DFT results

- Cs₈Au₅At (No. 82): r2SCAN product of resistivity and electron mean free path along the least favourable axis 88.5 ×10⁻¹⁶ Ω m²
- NiPtSb₄ (No. 10): r2SCAN product of resistivity and electron mean free path along the least favourable axis 31.2 ×10⁻¹⁶ Ω m²
- Sm₄Pd₄Si₃ (No. 15): r2SCAN product of resistivity and electron mean free path along the least favourable axis 42.6 ×10⁻¹⁶ Ω m²
- LaScPt₂Al (No. 119): r2SCAN product of resistivity and electron mean free path along the least favourable axis 32.4 ×10⁻¹⁶ Ω m²
- Sr2In3Sn3 (Pmmm): r2SCAN product of resistivity and electron mean free path along the least favourable axis 13.8 ×10⁻¹⁶ Ω m²
- Ca₂LaAu₂ (No. 127): r2SCAN product of resistivity and electron mean free path along the least favourable axis 28.0 ×10⁻¹⁶ Ω m²
- Ti₂Mn (No. 139): r2SCAN product of resistivity and electron mean free path along the least favourable axis 15.7 ×10⁻¹⁶ Ω m², current spin polarisation P 50 %
- Pt8Zn2Ge (C2/m): r2SCAN product of resistivity and electron mean free path along the least favourable axis 18.4 ×10⁻¹⁶ Ω m²
- Sc2VInN (P4/mmm): r2SCAN product of resistivity and electron mean free path along the least favourable axis 30.5 ×10⁻¹⁶ Ω m²
- NbRh₆Ga₅ (No. 71): r2SCAN product of resistivity and electron mean free path along the least favourable axis 77.8 ×10⁻¹⁶ Ω m²
- MgAg₆Zn₆ (No. 71): r2SCAN product of resistivity and electron mean free path along the least favourable axis 15.0 ×10⁻¹⁶ Ω m²
- Ti₃MoAs₄ (No. 164): r2SCAN product of resistivity and electron mean free path along the least favourable axis 56.5 ×10⁻¹⁶ Ω m²